Simulation summary

Calculations on Ga on the Ag site (GaAg) in Ag1 As1 Ga2 Se2 (space group I-4m2) (growth conditions most conducive to defect formation) with r2SCAN+rVV10 with HSE06 band edges yield a formation energy with Fermi level at valence band top (charge +2) of 0.26 eV and a formation energy with Fermi level at valence band top (charge 0) of 1.46 eV.

Calculations on Al on the Mg site (AlMg) in Al2 Mg1 O4 (space group Cmcm) (growth conditions most conducive to defect formation) with r2SCAN with HSE06 band edges yield a formation energy with Fermi level at valence band top (charge +1) of -3.19 eV and a formation energy with Fermi level at valence band top (charge -1) of 9.51 eV.